Simulation summary

C11H12N2O3S (P-1, triclinic) by r²SCAN+rVV10 → nitrogen 2p occupation number per atom 3.8, N 2p-band center vs. VBM (occupied states) -5.64 eV, sulfur 3p occupation number per atom 3.9, S 3p-band center vs. VBM (occupied states) -3.66 eV
olivine Mg2GeO4, Li at the Mg position, 4a (0, 0, 0) by r²SCAN with HSE06 band edges (remark: further charges may be stable) → N_unpaired (q = 0) 1, N_unpaired (q = -1) 0.00
orthorhombic LaFeO3 (100) grown on rhombohedral LaAlO3 (10-14) by r²SCAN+rVV10 → W_sep 3.33 J m⁻², minimum distance across the interface d_min 1.87 Å, interfacial dipole 0.0503 eV
beta-ZnP2 (P2_1/c, monoclinic) by HSE06 + SOC → undoped electrical conductivity over relaxation time at 900 K 0.0013 ×10¹⁸ per Ω m s